Computed values

Compound; Symmetry; System; Method; Remark; Result
TbCrO4; I4122; -; r²SCAN+U; -; "electron mass m* in the basal (ab) plane 7.2 m0; electron effective mass along [001] 2.2 m0"
rhombohedral Ti2Co3Ir3; R-3m, No. 166; -; r2SCAN meta-GGA; -; cell volume per atom 13 Å3/atom
orthorhombic BaAu3Cd2(201); Cmcm, No. 63; -; r2SCAN meta-GGA; -; workfunction 3.4 eV
Mg3AuAl3Si2; P-62m; -; r2SCAN meta-GGA; -; "Al quadrupolar coupling constant CQ (absolute value) 2.03 MHz; Al NQR frequency ν_NQR (highest line) 0.581 MHz; EFG asymmetry (Si) 0.00"
α-ZnP2O6; -; C substituting for O (C_O), at (0.15, 0.26, 0.19), Wyckoff 8f, defect E_form minimized over allowed chemical potentials; r²SCAN with HSE06 band edges; -; "charge-state +1 formation energy (EF at the VB maximum) 1.79 eV; charge-state -1 formation energy (EF at the VB maximum) 7.85 eV; charge-state -2 formation energy (EF at the VB maximum) 11.82 eV"
glaserite-type Cs1.5Na0.5MoO4; -; -; r2SCAN meta-GGA; -; cell volume per atom 20 Å3/atom
rhombohedral MgPt3O8; R-3m, No. 166; -; r²SCAN+rVV10; -; "exfoliation energy 26.5 meV/Å^2; E_exfoliation 73 meV per atom; interlayer binding energy for an energetically more favourable stacking 27.5 meV/Å^2; monolayer WF 7.61 eV; layer thickness between outermost atomic planes 1.97 Å"
interface between a-Al0.5La0.5O1.29N0.14 and 4H-SiC; -; -; r²SCAN with hybrid band edges; a learned potential made the glass; valence-band offset ΔEv (barrier for holes) 1.39 eV